Computed values

Task: estimate the r2SCAN meta-GGA result for Zr3ZnO [Cmcm].
Answer: Drude plasma frequency calculated with r2SCAN 3.47 eV, electrical resistivity of a square nanowire 8 nm wide at 300 K (r2SCAN) 33.8 μΩ cm, ρ_ph(77 K) from Ziman's resistivity formula 8.37 μΩ cm, τ_Drude (300 K, r2SCAN) 7.4 fs, r2SCAN phonon-limited TCR at 300 K 0.367 % per K and maximum-to-minimum directional resistivity ratio from the r²SCAN functional 5.52

Task: estimate the the bands' velocities (r2SCAN, with PBEsol's spin-orbit correction) result for Ag2Au3 [P4/m].
Answer: Drude plasma frequency calculated with r2SCAN 7.40 eV